First-principles data

Mg2 P4 Si1 Sn1 [I-4, #82], substitutional Sb impurity at the Sn site, at the chemical potential limit most favorable to the defect / r2SCAN with HSE06 band edges / ΔE_f(q = +1) with the Fermi energy at the VBM: -0.20 eV / ΔE_f(q = 0) with the Fermi energy at the VBM: 1.49 eV / ΔE_f(q = -1) with the Fermi energy at the VBM: 3.59 eV
Ag1 Cu1 Ga2 Se2 Te2 [C2, #5], Ag vacancy, at the chemical potential limit most favorable to the defect / r2SCAN+rVV10 with HSE06 band edges / ΔE_f(q = 0) with the Fermi energy at the VBM: 0.46 eV / ΔE_f(q = -1) with the Fermi energy at the VBM: 0.51 eV